Calculated properties

* TaTi$_3$Si$_8$ (space group C222): PET-OMat-S (machine-learned potential) conventional cell volume 343.0 Å³, number of formula units Z 2
* TaGe (space group P63/mmc): DFT (PBEsol) conventional cell volume (Z = 2) 65.92 Å³
* NiCa$_2$C$_2$ (space group P-3m1): PET-OMat-S (machine-learned potential) conventional cell volume (5 atoms) 87.13 Å³
* Au$_2$Cs$_3$I (space group P4/mmm): MACE-MPA-0+D3(BJ) (machine-learned potential) conventional cell volume 242.8 Å³, number of atoms in the cell 6
* PtNiLa$_2$ (space group P2$_1$/m): r2SCAN meta-GGA conventional cell volume (Z = 2) 193.0 Å³
* cubic TiSrO$_3$: CHGNet 0.3.0 (machine-learned potential) conventional cell volume (5 atoms) 61.35 Å³
* RbFr$_3$BrCl$_3$ (space group Amm2): mBEEF conventional cell volume 728.5 Å³, number of atoms in the cell 16
* GeSc$_4$STe$_6$ (space group P-3m1): r²SCAN+rVV10 conventional cell volume (12 atoms) 335.3 Å³
* ZrAgSe$_2$ (space group P-3m1): r²SCAN+rVV10 conventional cell volume 85.52 Å³, number of atoms in the cell 4
* In$_2$NP (space group Pmc2$_1$): r²SCAN-L conventional cell volume 162.5 Å³, number of formula units Z 2, volume per atom 20.31 Å³
* ReTe$_2$ (space group P6$_3$/mmc): rev-vdW-DF2 conventional cell volume (6 atoms) 156.3 Å³
* Ti2AlC MAX phase (space group P63/mmc): HSE06 hybrid DFT conventional cell volume (Z = 2) 109.5 Å³, volume per atom 13.69 Å³
* SrBaF$_4$ (space group P4/mmm): DFT (PBE) conventional cell volume 111.8 Å³, number of formula units Z 1
* Ag3Cd2BiO6 (space group C2/m): DFT (PBEsol) conventional cell volume 372.8 Å³, number of atoms in the cell 24, volume per atom 15.53 Å³
* AgTe$_2$Br (space group P2$_1$/c): r²SCAN+rVV10 conventional cell volume (Z = 4) 494.4 Å³, volume per atom 30.90 Å³
* Ir$_5$FeMg$_2$B$_2$ (space group P4/mbm): r2SCAN meta-GGA conventional cell volume (20 atoms) 256.2 Å³, volume per atom 12.81 Å³
* Pd$_8$Ti (space group I4/mmm): r2SCAN meta-GGA conventional cell volume (18 atoms) 266.9 Å³
* ZnMgSe$_2$ (space group Pmc2$_1$): MACE-MPA-0 (machine-learned potential) conventional cell volume 204.1 Å³, number of formula units Z 2
* SnAg$_4$Ba$_2$Ge$_3$ (space group P-4m2): r2SCAN meta-GGA conventional cell volume 240.0 Å³, number of formula units Z 1, volume per atom 24.00 Å³
* Al$_4$InSb$_5$ (space group Imm2): r²SCAN+rVV10 conventional cell volume (20 atoms) 603.8 Å³, volume per atom 30.19 Å³
* RbCd2BO3Br2 (space group R32): SevenNet-l3i5 (machine-learned potential) conventional cell volume (hexagonal axes, 27 atoms) 783.1 Å³, volume per atom 29.01 Å³
* AuKH$_2$S$_2$ (space group Pm): r2SCAN meta-GGA conventional cell volume 119.3 Å³, number of formula units Z 1, volume per atom 19.89 Å³
* Ge2Si (space group Fm-3m): DFT (PBEsol) conventional cell volume 231.4 Å³, number of atoms in the cell 12, volume per atom 19.28 Å³
* Al$_7$MgSr$_2$ (space group P-4m2): r2SCAN meta-GGA conventional cell volume (10 atoms) 228.5 Å³, volume per atom 22.85 Å³